{"compound": "amorphous Si43Se57", "method": "r2SCAN+rVV10", "remark": "a learned potential made the glass; its conductivities tend to be high", "minimum thermal conductivity at room temperature (Cahill-Pohl model) [W m-1 K-1]": 0.35, "Cahill minimum lattice thermal conductivity κ_min at high temperature [W m-1 K-1]": 0.36, "compressional wave velocity [km/s]": 2.85, "transverse speed of sound [km/s]": 1.64}